Simulation summary

CsLiGeF₆ (space group P312) (lattice fixed to that of RbLiGeF₆) was studied in HSE06+BSE, where its electron–hole binding energy of the lowest direct excitonic state equals 2.748 eV, its energy of the first bright exciton equals 6.685 eV and its BSE refractive index at 589 nm equals 1.514.

C₂₂H₁₂Cl₂N₂O (space group P1̄) was studied in HSE06, where its calculated band gap Eg equals 2.84 eV.

Within r2SCAN, intermetallic Na₂CdSn (space group P6₃/mmc) is found to have a density of states at the Fermi level with spin-orbit coupling of 0.06 per eV per atom.

Within r2SCAN, titanium carbide (Ti₃C) (space group Immm) is found to have a 11 component of the elastic stiffness tensor in Voigt notation of 304 GPa, a 12 component of the elastic stiffness tensor in Voigt notation of 89.0 GPa, a 13 component of the elastic stiffness tensor in Voigt notation of 41.8 GPa, a 22 component of the elastic stiffness tensor in Voigt notation of 344 GPa, a 23 component of the elastic stiffness tensor in Voigt notation of 82.5 GPa and a 33 component of the elastic stiffness tensor in Voigt notation of 256 GPa.